A Nb dopant on a Zr site in 1T-zirconium disulfide in P-3m1 was studied in r2SCAN+rVV10 with HSE06 band edges, where its transition level ε(+/0) measured from the VBM equals 1.01 eV and its transition level ε(+/0) measured down from the CBM equals 0.67 eV.

Within r2SCAN, Mn on Ga's site in amorphous InGaZnO4 (mean over sites) (remark: the same calculation in HSE06 failed its lab check; a learned potential made the glass) is found to have a transition level ε(2+/+) measured from the VBM of -0.15 eV, a transition level ε(+/0) measured from the VBM of 1.03 eV and a transition level ε(0/-) measured from the VBM of 2.21 eV.

Within r2SCAN with HSE06 band edges, a Ho dopant on a Mg site in hexagonal rubidium magnesium fluoride (2a site at (0, 0, 0)) (remark: 4f levels left out) is found to have a transition level ε(+/0) measured from the VBM of 8.36 eV and a transition level ε(+/0) measured down from the CBM of 0.94 eV.

The Li interstitial in H3NO6Sr2 in P-62m was studied in HSE06, where its transition level ε(+/0) measured from the VBM equals 2.97 eV and its transition level ε(+/0) measured down from the CBM equals 1.77 eV.

Cu on Zr's site in amorphous ZrO2 (mean over sites) was studied in HSE06 (remark: this method failed its lab check; a learned potential made the glass), where its transition level ε(0/2-) measured from the VBM equals 1.24 eV and its transition level ε(0/2-) measured down from the CBM equals 3.97 eV.

Within HSE06, a K dopant on a Cs site in CsOH·2H2O in Pca21 (4a site at (0.15, 0.4, 0.39)) is found to have a transition level ε(+/0) measured from the VBM of 1.06 eV and a transition level ε(+/0) measured down from the CBM of 5.37 eV.

A Li dopant on a Zn site in N4WZn3 in Pmn21 (2a site at (0, 0.17, 0)) was studied in HSE06, where its transition level ε(0/-) measured from the VBM equals 0.12 eV and its transition level ε(0/-) measured down from the CBM equals 3.72 eV.

Within r2SCAN with HSE06 band edges, interstitial O in SrSnO3 in Cmcm (remark: further charges may be stable) is found to have a transition level ε(+/0) measured from the VBM of 1.26 eV, a transition level ε(+/0) measured down from the CBM of 2.87 eV, a transition level ε(0/2-) measured from the VBM of 3.81 eV and a transition level ε(0/2-) measured down from the CBM of 0.32 eV.

A C dopant on an O site in xenotime yttrium phosphate in I41/amd was studied in DD-RSH-CAM (remark: further charges may be stable), where its transition level ε(-/2-) measured from the VBM equals 6.83 eV and its transition level ε(-/2-) measured down from the CBM equals 3.21 eV.

A Li dopant on a Zn site in Be2S3Zn in Fdd2 was studied in DD-RSH-CAM (remark: further charges may be stable), where its transition level ε(+/-) measured from the VBM equals 0.65 eV and its transition level ε(+/-) measured down from the CBM equals 4.04 eV.

Within r2SCAN+rVV10 with HSE06 band edges, Mg vacancy in Mg2BrCl3 in R-3m (site 3a at 0 0 0) is found to have a transition level ε(-/2-) measured from the VBM of 2.56 eV and a transition level ε(-/2-) measured down from the CBM of 3.96 eV.

The H interstitial in Ba5FO12V3 apatite was studied in r2SCAN with HSE06 band edges, where its transition level ε(+/-) measured from the VBM equals 3.70 eV and its transition level ε(+/-) measured down from the CBM equals 1.99 eV.

A native Mo interstitial in B2MoO9Pr2 in P-1 was studied in r2SCAN with HSE06 band edges (remark: further charges may be stable; 4f levels left out), where its transition level ε(6+/5+) measured from the VBM equals 0.81 eV and its transition level ε(6+/5+) measured down from the CBM equals 3.92 eV.

Within HSE06, a Ga dopant on a Ta site in a-Ta2O5 (mean value for the sites sampled) (remark: this method failed its lab check; a learned potential made the glass; the carrier often lies away from the defect; often metastable) is found to have a transition level ε(3-/4-) measured from the VBM of 4.69 eV and a transition level ε(3-/4-) measured down from the CBM of 0.20 eV.

Within HSE06, a Mg dopant on a Ga site in luzonite-type In0.75Ga0.25As in P-43m is found to have a transition level ε(0/-) measured from the VBM of 0.03 eV and a transition level ε(0/-) measured down from the CBM of 0.55 eV.

Within HSE06, a native Ga interstitial in ordered In0.5Ga1.5O3 in Cm (remark: further charges may be stable; The perfect crystal gains by a distortion that a defect or a carrier set off in another calculation, so it is probably unstable at 0 K, and these numbers are for the undistorted form) is found to have a transition level ε(3+/2+) measured from the VBM of 3.18 eV, a transition level ε(3+/2+) measured down from the CBM of 0.17 eV, a transition level ε(2+/+) measured from the VBM of 3.27 eV, a transition level ε(2+/+) measured down from the CBM of 0.08 eV, a transition level ε(+/0) measured from the VBM of 3.33 eV and a transition level ε(+/0) measured down from the CBM of 0.02 eV.

Within HSE06, the H interstitial in FLuO3Se in P21/m is found to have a transition level ε(+/0) measured from the VBM of 2.96 eV, a transition level ε(+/0) measured down from the CBM of 2.45 eV, a transition level ε(0/-) measured from the VBM of 3.24 eV and a transition level ε(0/-) measured down from the CBM of 2.18 eV.

Within r2SCAN+rVV10 with HSE06 band edges, an Ag monovacancy in AgGaMg2Te4 in I-42m (remark: further charges may be stable) is found to have a transition level ε(0/-) measured from the VBM of 0.24 eV and a transition level ε(0/-) measured down from the CBM of 1.94 eV.

Interstitial K in K2AuP in Cmcm was studied in r2SCAN+rVV10 with HSE06 band edges, where its transition level ε(+/0) measured from the VBM equals 1.46 eV and its transition level ε(+/0) measured down from the CBM equals 0.03 eV.

Within r2SCAN+rVV10 with HSE06 band edges, a N dopant on a Si site in orthorhombic inverse perovskite OSiSr3 is found to have a transition level ε(+/0) measured from the VBM of 0.37 eV and a transition level ε(+/0) measured down from the CBM of 0.33 eV.

A Sn dopant on an In site in GaInS3 in Cmc21 was studied in HSE06, where its transition level ε(+/0) measured from the VBM equals 2.01 eV, its transition level ε(+/0) measured down from the CBM equals 0.76 eV, its transition level ε(0/-) measured from the VBM equals 2.14 eV and its transition level ε(0/-) measured down from the CBM equals 0.63 eV.

A Cr dopant on a Sc site in ordered Sc0.125Al0.875N in Cm was studied in r2SCAN with HSE06 band edges, where its transition level ε(3+/2+) measured from the VBM equals 0.46 eV, its transition level ε(3+/2+) measured down from the CBM equals 4.89 eV, its transition level ε(2+/+) measured from the VBM equals 0.92 eV, its transition level ε(2+/+) measured down from the CBM equals 4.42 eV, its transition level ε(+/0) measured from the VBM equals 3.19 eV and its transition level ε(+/0) measured down from the CBM equals 2.16 eV.

Within HSE06, F on Te's site in Mg3CdTe4 in P-43m is found to have a transition level ε(+/-) measured from the VBM of 1.97 eV and a transition level ε(+/-) measured down from the CBM of 0.79 eV.

Mg on Cu's site in kesterite Cu2ZnSnSe4 in I-4 (site 2c at 0 0.5 0.25) was studied in r2SCAN with HSE06 band edges, where its transition level ε(+/0) measured from the VBM equals 0.77 eV and its transition level ε(+/0) measured down from the CBM equals 0.01 eV.